Computed values

According to r2SCAN+rVV10, Li₄Eu₃Bi₄ (Immm) has a formation energy of -0.90 eV per atom. According to r2SCAN, Y₂ScAl (P4/mmm) has a formation energy of -0.20 eV per atom. At the rev-vdW-DF2 level, Al₄S₄TeSe (Cm) shows a formation energy of -0.97 eV per atom. According to LDA, GeSb₂Se₂Te₂ (R-3m) has a formation energy of -0.01 eV per atom.